LuCo2Ge2 in I4/mmm, #139
functional: r2SCAN
electronic density of states at the Fermi level N(EF): 0.35 per eV per atom

Gd10S19 in P42/n, #86
functional: HSE06
calculated energy gap: 1.24 eV

Zn2AuInO4 in R3m
functional: r2SCAN
formation energy from the elements: -1.41 eV atom⁻¹

La3AsS6 in Cmc21, #36, at a temperature of 600 K
functional: r²SCAN+rVV10
ρc_v: 1.50 MJ/(m³ K)
cubic force at classical thermal amplitudes (% of harmonic): 27

Sr2Rh4GeSb3 in P-4m2
functional: r2SCAN
total spin magnetic moment with spin-orbit coupling: 0.33 μB per formula unit

Ta5Si3 on top of Si (100), with interfacial As
functional: r²SCAN with HSE06 band edges
remark: this method failed its lab check
Schottky barrier to the conduction band: 0.40 eV
Schottky barrier to the valence band: 0.72 eV

Ba2AlSbSe5 in Cmc21, #36
functional: r²SCAN+rVV10
Pugh ratio (K/G): 2.00
speed of longitudinal sound waves: 3.62 km s⁻¹
transverse elastic wave velocity vt: 1.98 km s⁻¹
mean sound velocity vm: 2.21 km s⁻¹
TD: 214 K
glass limit of κ_lat: 0.45 W m⁻¹ K⁻¹

KCo2S2 in I4/mmm, #139
functional: r2SCAN
net magnetic moment μ: 0.00 Bohr magnetons per atom

Ba3Mg2Au4In2 in P-3m1
functional: r2SCAN
electric field gradient (EFG) Vzz at indium nuclei: 19.1 ×10²¹ V/m²
asymmetry parameter of the electric field gradient at In: 0.00
absolute value of the nuclear quadrupole coupling constant of indium: 357 MHz
highest In NQR frequency: 59.4 MHz

MnSn2S4 in Imma, #74, sulfur vacancy (V(S)) diffusion, path: the easiest
functional: r²SCAN on a learned potential's paths
activation barrier for hopping: 0.43 eV

Li3CuH4 in Pmn21, #31
functional: r²SCAN shifted to the HSE06 gap
refractive index extrapolated to infinite wavelength: 2.03
electronic contribution to the dielectric constant: 4.12
refractive index at 589 nm: 2.13
long-wavelength Δn: 0.049
589 nm birefringence: 0.060
Abbe's number: 13

ScPS4 (scandium thiophosphate) in P21/c, #14
functional: r²SCAN+rVV10
average net Bader charge per Sc atom: 1.87 e
average net Bader charge per P atom: 1.64 e
average net Bader charge per S atom: -0.88 e

Sc5GeS5 in C2/m, #12
functional: v2-sregTM
calculated energy gap: 0.00 eV

Nb11Mo in Cmmm, #65, (010) slab, d_slab = 20.8 Å
functional: HSE06
remark: doubtful: it includes the strain energy of another functional's geometry
surface energy σ: 2.31 J/m^2

Ca3AgGa2 in Cmmm, #65
functional: r2SCAN
bare Drude plasma energy: 5.66 eV
lowest bare plasma energy over all polarisations: 5.49 eV
lowest plasmon energy ħω_pl: 11.24 eV
plasmonic quality factor −ε1/ε2 at 633 nm: 0.84
total solar absorptance of an opaque surface: 31 %
visible light transmittance of a 10 nm film: 44 %

Sr3Pd4Sn2 in C2/m
functional: r2SCAN
DOS at the Fermi level (SOC included): 0.54 per eV per atom

Ge2ZrSnO6 in P4/mmm, #123
functional: LAK
average volume per atom: 13.8 Å^3/atom

Y3Pd3Ga2 in Cmcm
functional: r2SCAN
formation energy from the elements: -0.88 eV atom⁻¹

a-(SiO2)0.494(CaO)0.301(B2O3)0.114(Al2O3)0.09
functional: r²SCAN+rVV10
remark: a learned potential made the glass; this method failed its lab check; its conductivities tend to be low
thermal conductivity (Allen-Feldman, 100 K): 0.436 W m⁻¹ K⁻¹
thermal conductivity (Allen-Feldman, 150 K): 0.586 W m⁻¹ K⁻¹
thermal conductivity (Allen-Feldman, 200 K): 0.685 W m⁻¹ K⁻¹
thermal conductivity (Allen-Feldman, 250 K): 0.755 W m⁻¹ K⁻¹
thermal conductivity (Allen-Feldman, 400 K): 0.875 W m⁻¹ K⁻¹
thermal conductivity (Allen-Feldman, 500 K): 0.917 W m⁻¹ K⁻¹

BeGeAs2 in I-42d, Be on Ge's site, in the growth that favours it most
functional: r²SCAN with HSE06 band edges
remark: further charges may be stable
midgap formation energy: 0.15 eV

CdZn4Te4Se in Imm2, #44, at a temperature of 300 K
functional: r²SCAN+rVV10
κ_lat (a axis): 8.8 W m⁻¹ K⁻¹
κL,b: 6.4 W m⁻¹ K⁻¹
lattice thermal conductivity κl in the c direction: 7.5 W m⁻¹ K⁻¹

Cs2NaRhBr6 in P-3m1
functional: r²SCAN with spin–orbit coupling
valence-band spin splitting: 0.00 meV
linear-in-k valence-band spin-splitting parameter: 0.00 eV Å
CB spin splitting: 0.00 meV
CB spin-splitting coefficient α: 0.00 eV Å

VH2 (111) (Fm-3m)/BaF2 (111) (Fm-3m) stack
functional: r²SCAN+rVV10
closest atomic contact across the interface: 2.19 angstrom
interface dipole potential: 1.52 eV

Ni3Al (trinickel aluminide) in Fm-3m, #225
functional: LDA
minimum optical phonon frequency ω_min at the Γ point (imaginary modes negative): 195.3 cm⁻¹

K3MoO(SH)S3 in Pmn21, #31
functional: r²SCAN+rVV10
average on-site IFC (K): 33 N/m
average on-site IFC (Mo): 633 N/m
average on-site IFC (O): 256 N/m
average on-site IFC (H): 139 N/m
average on-site IFC (S): 144 N/m

Ti3MnPt12 in Im-3m, on the lattice of MnCr3Pt12
functional: PBEsol
calculated energy gap: 0.00 eV

La4SnSe3 in I4/mmm, #139, uniaxially strained by -0.8% along [100]
functional: r²SCAN+SOC
calculated energy gap: 0.00 eV

Pt5TlAs in P4/mmm
functional: r2SCAN
bulk modulus B: 201 GPa

Ra3ThS7 in Imm2
functional: r²SCAN+rVV10 shifted to the HSE06 gap
refractive index extrapolated to infinite wavelength: 2.22
electronic contribution to the dielectric constant: 4.95
refractive index at 589 nm: 2.32
long-wavelength Δn: 0.069
589 nm birefringence: 0.075
Abbe's number: 17

Ag5Sn in R32, #155
functional: PET-OMat-S (machine-learned potential)
minimum optical phonon frequency ω_min at the Γ point (imaginary modes negative): 61.45 cm⁻¹

Li2BeSiSe4 in I-4, #82
functional: r2SCAN
me*: 0.43 m₀

Na3LiI4 in Cmmm, #65
functional: r²SCAN with spin–orbit coupling
valence-band spin splitting: 0.00 meV
linear-in-k valence-band spin-splitting parameter: 0.00 eV Å
CB spin splitting: 0.00 meV
CB spin-splitting coefficient α: 0.00 eV Å